DFT results

With r²SCAN, we obtain for CuGd₂KS₄ [Cmcm] a bulk modulus of 56 GPa.
With r2SCAN+rVV10, we obtain for Ag2Ga2Te3Se [C2] a bulk modulus of 52 GPa.
With r²SCAN, we obtain for FSi₆₄ [P4̄3m] a bulk modulus of 97 GPa.
With r²SCAN, we obtain for AlPtSc₂ [P4/mmm] a bulk modulus of 109 GPa.